rSCAN run on Tl3AsSe2S in Cm finished: volume of the unit cell (Z = 2) = 411.5 Å³
TM run on tetragonal indium nitride (InN) in P42/mnm finished: unit cell volume (Z = 4) = 130.8 Å³